GGA-PBEsol run on rhombohedral PbHg3ZnTe5 in R3m, rhombohedral, lattice parameters set to CdHg3ZnTe5 values (remark: without LO-TO splitting) finished: highest zone-center phonon frequency = 189 cm⁻¹
r²SCAN run on trigonal Cd2BeSeTe2 in P3m1, trigonal (remark: without LO-TO splitting) finished: highest zone-center phonon frequency = 507 cm⁻¹
GGA-PBEsol run on cubic MgZrIrIn in F-43m, cubic, uniaxial strain ε = +1.5% along [110] (remark: without LO-TO splitting) finished: highest zone-center phonon frequency = 297 cm⁻¹
HSE run on orthorhombic VMo in Imma, orthorhombic (remark: without LO-TO splitting) finished: highest zone-center phonon frequency = 293 cm⁻¹
r²SCAN+rVV10 run on monoclinic Ga2Se3 in C2/m, monoclinic (remark: without LO-TO splitting) finished: highest zone-center phonon frequency = 311 cm⁻¹
r²SCAN+rVV10 run on Sr3P4 in Fdd2 (remark: without LO-TO splitting) finished: highest zone-center phonon frequency = 407 cm⁻¹
SevenNet-l3i5 (machine-learned potential) run on monoclinic Ca2LaLuCu2Se6 in Pm, monoclinic (remark: without LO-TO splitting) finished: highest zone-center phonon frequency = 188 cm⁻¹
CHGNet 0.3.0 (machine-learned potential) run on tetragonal PtS in P42/mmc, tetragonal, uniaxial strain ε = -1% along [100] (remark: without LO-TO splitting) finished: highest zone-center phonon frequency = 193 cm⁻¹